crystal	space group	system	method	remark	result
K3Er3ZrSe8	R-3m	-	HSE06	4f levels left out	theoretical smallest direct gap 2.16 eV
Zr2TiPd2Ni2As4	P1	selenium dopant on an arsenic site (Se_{As}) (7-fold site), site fraction 1/12	HSE06	-	theoretical energy separation between the highest filled and lowest empty states 0.000 eV